Computed values

NH4SbCl6 in C2/c; r2SCAN+rVV10; first-neighbor distance r(N–H): 1.02 Å; first-neighbor distance r(Sb–Cl): 2.38 Å; first-neighbor distance r(H–Cl): 2.39 Å
La<sub>2</sub>SiO<sub>4</sub>I<sub>2</sub> in P-1, #2; r2SCAN+rVV10; first-neighbor distance r(Si–O): 1.61 Å; first-neighbor distance r(La–O): 2.38 Å; first-neighbor distance r(La–I): 3.29 Å